Calculated properties

1. CaHe2ZrF6 (space group Fm-3m): DFT-PBEsol lowest zone-centre optic mode frequency (negative when imaginary) 50.85 cm^-1
2. silver mercury tin telluride (Ag2HgSnTe4) (space group I-42m): PET-OMat-S (machine-learned potential) lowest zone-centre optic mode frequency (negative when imaginary) 25.56 cm^-1
3. wolframite indium orthotantalate (space group P2/c): DFT-HSE06 lowest zone-centre optic mode frequency (negative when imaginary) 109.4 cm^-1
4. Sr3Sc2O5S (space group P4/mmm): MACE-MPA-0 (machine-learned potential) lowest zone-centre optic mode frequency (negative when imaginary) -39.03 cm^-1
5. tungsten hafnium sulfide (WHf3S8) (space group P-6m2): rVV10 lowest zone-centre optic mode frequency (negative when imaginary) 12.24 cm^-1
6. HgZn3SeTe3 (space group R3m), 3 GPa: DFT-PBEsol lowest zone-centre optic mode frequency (negative when imaginary) 16.56 cm^-1
7. Ti2TaCu intermetallic (space group P4/mmm): PET-OMat-S (machine-learned potential) lowest zone-centre optic mode frequency (negative when imaginary) 123.1 cm^-1
8. SrO2 (strontium dioxide) (space group C2/c), 7.5 GPa: DFT-PBEsol lowest zone-centre optic mode frequency (negative when imaginary) 59.29 cm^-1
9. strontium scandium bismuth oxide (Sr2ScBiO6) (space group R-3): DFT-r2SCAN lowest zone-centre optic mode frequency (negative when imaginary) -33.99 cm^-1, mean clamped-ion dielectric constant 4.389, static refractive index n(0) averaged over directions 2.095, Δn (ne − no) -0.023
10. CoCu2 intermetallic (space group P2/m): MEAM (force field) lowest zone-centre optic mode frequency (negative when imaginary) 104.1 cm^-1
11. Ti2NiAu intermetallic (space group P4mm), +2.4% equibiaxial strain in (100): DFT-PBEsol lowest zone-centre optic mode frequency (negative when imaginary) 120.6 cm^-1
12. Cd4Bi intermetallic (space group P-3m1): DFT-PBEsol lowest zone-centre optic mode frequency (negative when imaginary) 17.30 cm^-1
13. CsRbHg2SbP (space group P-3m1): AM05 lowest zone-centre optic mode frequency (negative when imaginary) 22.79 cm^-1
14. Al5N2P2As (space group R3m), uniaxial strain ∥ [1-100]: -3%: DFT-r2SCAN lowest zone-centre optic mode frequency (negative when imaginary) 58.67 cm^-1
15. BaMn2PAs (space group I4mm): DFT-HSE06 (remark: doubtful: it relaxed to a cell whose proportions differ from the given one's by over 8%) lowest zone-centre optic mode frequency (negative when imaginary) 58.20 cm^-1
16. Pd2Si (dipalladium silicide) (space group Immm): DFT-PBEsol lowest zone-centre optic mode frequency (negative when imaginary) 99.50 cm^-1, 300 K lattice-scattering resistivity in the basal plane 7.178 micro-ohm cm, ρph(300 K) along c 10.33 micro-ohm cm, EPC constant λ 0.328, electronic mean free path ℓ at 300 K 12.24 nm [experimental value: Pd2Si (Fe2P type, P-62m): resistivity = 13.7 μΩ cm (single crystal, along c, 298 K); Pd2Si (P-62m): resistivity = 18.91 μΩ cm (single crystal, in the basal plane, 293 K)]
17. magnesium cadmium zinc telluride (MgCdZnTe3) (space group P6_3mc): PET-OMAD-S (machine-learned potential) lowest zone-centre optic mode frequency (negative when imaginary) 18.35 cm^-1, mean phonon thermal conductivity κph at a temperature of 300 K 4.182 W/m·K, κL (⊥ c, 300 K) 4.448 W/m·K, phonon thermal conductivity along the c-axis at 300 K 3.650 W/m·K, directionally averaged lattice thermal conductivity at 300 K without isotope scattering 4.287 W/m·K
18. HfSnGe2O8 (space group Cm): SevenNet-0+D3(BJ) (machine-learned potential) lowest zone-centre optic mode frequency (negative when imaginary) 82.31 cm^-1
19. MgZrO3 (magnesium zirconium trioxide) (space group R-3c): r²SCAN+D3(BJ) lowest zone-centre optic mode frequency (negative when imaginary) -207.6 cm^-1, mean clamped-ion dielectric constant 4.075, static refractive index n(0) averaged over directions 2.019, Δn (ne − no) 0.026
20. NbOsBi intermetallic (space group F-43m), using the NbOsSb cell parameters: DFT-HSE06 lowest zone-centre optic mode frequency (negative when imaginary) 183.7 cm^-1
21. copper indium gallium selenide (Cu2InGaSe4) (space group I-42m): SevenNet-l3i5 (machine-learned potential) lowest zone-centre optic mode frequency (negative when imaginary) 54.68 cm^-1
22. Li4H2O2BrCl (space group Pm): DFT-PBEsol lowest zone-centre optic mode frequency (negative when imaginary) 60.53 cm^-1, mean clamped-ion dielectric constant 3.037, static refractive index n(0) averaged over directions 1.743
23. Cu4Ag4Ge (space group I4/mmm): DFT-PBEsol lowest zone-centre optic mode frequency (negative when imaginary) 63.96 cm^-1
24. Nb4Ir4Ga2BiSb (space group I-4): MACE-MPA-0 (machine-learned potential) lowest zone-centre optic mode frequency (negative when imaginary) 86.27 cm^-1